Computed values

[GGA-PBEsol] Cs6TaNbSe8 (space group P-43m) (remark: without LO-TO splitting): top optical phonon = 314 cm⁻¹
[HSE12s] SrTiNb2O8 (space group C2/m), constrained to the SrGeNb2O8 lattice (remark: without LO-TO splitting): top optical phonon = 970 cm⁻¹
[r²SCAN+rVV10] K2PuCl5 (space group Pnma) (remark: without LO-TO splitting): top optical phonon = 253 cm⁻¹
[PET-OMat-S (machine-learned potential)] CaLaRh2 (space group P4/mmm) (remark: without LO-TO splitting): top optical phonon = 215 cm⁻¹
[HSE] MgCdZn5S7 (space group R3m) (remark: without LO-TO splitting): top optical phonon = 405 cm⁻¹
[PET-OMat-S (machine-learned potential)] Rh6SnSb (space group Fm-3m) (remark: without LO-TO splitting): top optical phonon = 220 cm⁻¹
[HSE] Mg2Sc2MoWO8 (space group C2/m), 5 GPa (remark: not the ground state; without LO-TO splitting): top optical phonon = 686 cm⁻¹
[GGA-PBEsol] Mg3ZrPd4 (space group P4/mmm) (remark: without LO-TO splitting): top optical phonon = 293 cm⁻¹